Calculated properties

[r2SCAN+rVV10] CuAlGeTe4 in I-4: formation energy = -0.25 eV per atom